Simulation summary

WMo3Se8 (space group Pmm2), +0.75% uniaxial strain along [100] by HSE06@PBE => calculated bandgap 1.29 eV
tetragonal TiMo5Pt2 (space group No. 115) by GGA-PBEsol => calculated bandgap 0.00 eV
cubic ZrAg2Zn (space group No. 225) by PET-OMAD-S (machine-learned potential) => Voigt–Reuss–Hill shear modulus 21.33 GPa, modulus of elasticity (Hill average) 60.28 GPa, C11 124.9 GPa, C12 111.3 GPa, C44 43.56 GPa, Hill-averaged Poisson ratio 0.413
Pb4O3I2 (space group C222) by r2SCAN, of the electrons alone, at long wavelengths => birefringence Δn 0.116, refractive index 2.590